| formula | space group | theory | result |
|---|---|---|---|
| Sr₃SeO₆ | R3̄ | hybrid DFT (HSE06) | calculated minimum direct band gap 4.95 eV; calculated E_g^SOC 4.76 eV |
| Cd₂Mg₂CsAs₃ | P4̄m2 | hybrid DFT (HSE06) | incompressibility 28 GPa |